DFT results

* Mg₆Pd₅Sn intermetallic (Immm): r2SCAN mean Bader basin volume V_Bader of Mg 5.7 Å3, mean Bader basin volume V_Bader of Pd 27.3 Å3, mean Bader basin volume V_Bader of Sn 29.7 Å3